Computed values

Formula  Symmetry  Theory  Result
ZnBe6S2Se5  R3m  HSE06  volume of the unit cell (hexagonal axes) 716.6 Å³; number of atoms in the cell 42
Li2Sr2SbP  P-6m2  r2SCAN+rVV10  volume of the unit cell 149.3 Å³; number of atoms in the cell 6; volume per atom 24.88 Å³
Ir2Ni13O16  R-3m  r2SCAN+U  volume of the unit cell (hexagonal axes) 897.5 Å³; number of atoms in the cell 93; volume per atom 9.650 Å³
IrAg2CsCl8  P-1  r2SCAN+rVV10  volume of the unit cell 317.3 Å³; number of atoms in the cell 12
Zr2GaC  R3m  BLYP  volume of the unit cell (hexagonal axes, Z = 3) 214.1 Å³
CoHf  Immm  r2SCAN  volume of the unit cell (Z = 6) 188.9 Å³
Al2PdBaO5  Cmcm  r2SCAN  volume of the unit cell 478.4 Å³; number of atoms in the cell 36
Zr2LaS4  P2/m  r2SCAN  volume of the unit cell (Z = 1) 160.2 Å³
TaHf  Pm-3m  LDA  volume of the unit cell (2 atoms) 37.40 Å³
AlTa3  Pm-3n  EAM (force field)  volume of the unit cell (8 atoms) 149.5 Å³
La2YNi  Pnma  MACE-MPA-0 (machine-learned potential)  volume of the unit cell 462.1 Å³; number of formula units Z 4
Al4GaSb5  I-4  PBEsol+D3  volume of the unit cell (20 atoms) 581.6 Å³